{"compound": "FrSiH3", "space_group": "Pnma", "method": "r2SCAN", "electron effective mass [electron masses]": 0.65}
{"compound": "Ba2GeSe2S2", "space_group": "P21/m", "system": "at 600 K", "method": "r2SCAN+rVV10", "median free path (heat carriers) [nm]": 9.6, "median speed (heat carriers) [km/s]": 1.8, "median lifetime (heat carriers) [ps]": 4.8}
{"compound": "film of BP(110) on SnS(100)", "method": "r2SCAN+rVV10", "work of separation [J/m²]": 1.02, "shortest distance across [Å]": 1.92, "interface dipole [eV]": 1.27}
{"compound": "Sr2Ga3Al5", "space_group": "Ibam", "method": "r2SCAN", "volume [Å³ per atom]": 21.4}
{"compound": "Hf₂TiNiIr₂Al₃", "space_group": "Amm2", "method": "r2SCAN", "elastic constant (C11) [GPa]": 248, "elastic constant (C12) [GPa]": 132, "elastic constant (C13) [GPa]": 132, "elastic constant (C22) [GPa]": 288, "elastic constant (C23) [GPa]": 123, "elastic constant (C33) [GPa]": 303}
{"compound": "YbCuW₂O₈", "space_group": "P2/c", "system": "at 600 K", "method": "r2SCAN", "lattice thermal conductivity within one 100 nm grain (a) [W/(m K)]": 1.6, "lattice thermal conductivity within one 100 nm grain (b) [W/(m K)]": 0.72, "lattice thermal conductivity within one 100 nm grain (c) [W/(m K)]": 1.2}
{"compound": "InAlS₂Se", "space_group": "Cmc2₁", "system": "nanosheet, 1 layer", "method": "GW (G₀W₀@PBE)", "computed band gap [eV]": 3.59}
{"compound": "SrCdBi₂", "space_group": "I4/mmm", "method": "HSE06 with spin–orbit coupling", "undoped conductivity over relaxation time (a, 300 K) [×10¹⁸ per Ω m s]": 65, "undoped conductivity over relaxation time (a, 600 K) [×10¹⁸ per Ω m s]": 110, "undoped conductivity over relaxation time (a, 900 K) [×10¹⁸ per Ω m s]": 150, "undoped conductivity over relaxation time (c, 300 K) [×10¹⁸ per Ω m s]": 6.9, "undoped conductivity over relaxation time (c, 600 K) [×10¹⁸ per Ω m s]": 9.6, "undoped conductivity over relaxation time (c, 900 K) [×10¹⁸ per Ω m s]": 11}
{"compound": "sodium nitride", "space_group": "P6/mmm", "method": "r2SCAN", "states at the Fermi level per eV per atom of its element (N 2p)": 0.19}
{"compound": "indium arsenide", "system": "free holes", "method": "HSE06 with spin–orbit coupling", "Seebeck coefficient at 900 K (doping 1e+18 per cm³) [μV/K]": -82, "Seebeck coefficient at 900 K (doping 1e+19 per cm³) [μV/K]": 340, "Seebeck coefficient at 900 K (doping 1e+20 per cm³) [μV/K]": 234, "Seebeck coefficient at 900 K (doping 1e+21 per cm³) [μV/K]": 105}
{"compound": "YbV₂O₆", "space_group": "C2/m", "method": "r2SCAN+U", "remark": "One structure of this formula that might lie lower, YbV2O6 (structure by analogy, space group Pnma, with 36 atoms in its primitive cell), went uncalculated, so the energy above the hull may be too low", "energy above hull [meV/atom]": 60}
{"compound": "Hf₃SnO₈", "space_group": "P2", "method": "r2SCAN", "mean on site force constant (Hf) [N/m]": 366, "mean on site force constant (Sn) [N/m]": 404, "mean on site force constant (O) [N/m]": 222}
{"compound": "CaAlGeF", "space_group": "P4/nmm", "method": "r2SCAN", "electrons per atom (filled shells, Al 3p)": 2.0, "band centre from the valence band top (filled shells, Al 3p) [eV]": -5.22, "electrons per atom (filled shells, Ge 4s)": 1.4, "band centre from the valence band top (filled shells, Ge 4s) [eV]": -8.14, "electrons per atom (filled shells, Ge 4p)": 3.5, "band centre from the valence band top (filled shells, Ge 4p) [eV]": -2.68}
{"compound": "SrAl₂GeO₆", "space_group": "C2/c", "system": "Ni atom occupying an Al lattice site (Ni_Al)", "method": "r2SCAN with HSE06 band edges", "transition level above valence band (+1/0) [eV]": 0.91, "transition level below conduction band (+1/0) [eV]": 4.71, "transition level above valence band (0/-1) [eV]": 3.02, "transition level below conduction band (0/-1) [eV]": 2.59}
{"compound": "Ba2CuF7", "space_group": "C2/c", "method": "r2SCAN", "highest polar longitudinal frequency [cm-1]": 678}
{"compound": "Sr₃Ni₂CmO₈", "space_group": "Amm2", "method": "HSE06", "sizes of the largest moments within atomic spheres (Cm) [μB]": 6.47, "sizes of the largest moments within atomic spheres (Ni) [μB]": 0.93, "sizes of the largest moments within atomic spheres (O) [μB]": 0.14}